Simulation summary

Calculations on zirconium(IV) oxide (ZrO2) in Pnma with r²SCAN yield an electron density of states mass of 4.6 m_e, an effective density of conduction states at 300 K of 2.4e+20 per cm³, a distance to the next conduction band of 0.00 eV, a hole mass of 2.2 m_e, a hole density of states mass of 4.0 m_e and an effective density of valence states at 300 K of 2e+20 per cm³.

With r²SCAN, we obtain for MnRh2Ir5 in I4/mmm a mean Bader basin volume (Mn) of 8.9 Å³, a mean Bader basin volume (Rh) of 13.1 Å³ and a mean Bader basin volume (Ir) of 15.3 Å³.

With rVV10, we obtain for a sheet of Ge2SnF8 in C2/m (1 layer) a cleavage energy of 0.28 J/m².

With r²SCAN, we obtain for Ni7As in Fm-3m a volume of 10.9 Å³ per atom.

Calculations on Bi2Mg4O9 in R-3c with r²SCAN yield a density of 5.88 g/cm³ and a cohesive energy of 4.31 eV/atom.

With r²SCAN+rVV10, we obtain for R-3c Al2O3(0001) on F-43m InP(111)A, fit 2 a work of separation of 1.12 J/m², a shortest distance across of 2.36 Å and an interface dipole of -0.694 eV.

Calculations on 121Sb Mössbauer spectroscopy of FrRbSb3 in Fmmm with r²SCAN+rVV10 yield a mean isomer shift against InSb of -1.07 mm/s.

With rVV10, we obtain for Mg2MnI6 in P-31m (remark: doubtful) a mean electron effective mass of 1.83 electron masses.